| compound | space group | theory | result |
|---|---|---|---|
| H2SeO4 | P212121 | r2SCAN+rVV10 | calculated least direct gap 4.39 eV |
| Ba3Gd2P4S16 | Pbcn, orthorhombic | DFT-PBE | calculated least direct gap 1.42 eV |
| sodium thallium neptunium telluride Na2TlNp3Te6 | C2/m, monoclinic | DFT-HSE06 | calculated least direct gap 1.50 eV |
| TlAl(CO3)2 | R-3 | DFT-r2SCAN | calculated least direct gap 4.66 eV; calculated band gap with spin-orbit coupling 4.24 eV |